{"compound": "Ba6RhPdAu2", "space_group": "R3, rhombohedral", "method": "r2SCAN meta-GGA", "remark": "metallic, and in good metals electrons carry most of the heat", "K/μ": 2.60, "speed of longitudinal sound waves [km s⁻¹]": 2.45, "transverse sound velocity [km s⁻¹]": 1.24, "average elastic wave velocity vm [km s⁻¹]": 1.38, "Debye temperature [K]": 120, "amorphous limit of the lattice thermal conductivity [W/m-K]": 0.23}
{"compound": "Mg4TiTa3N8", "space_group": "R-3m, rhombohedral", "method": "r2SCAN meta-GGA", "remark": "metallic, and in good metals electrons carry most of the heat", "K/μ": 1.38, "speed of longitudinal sound waves [km s⁻¹]": 7.46, "transverse sound velocity [km s⁻¹]": 4.53, "average elastic wave velocity vm [km s⁻¹]": 5.01, "Debye temperature [K]": 687, "amorphous limit of the lattice thermal conductivity [W/m-K]": 2.0}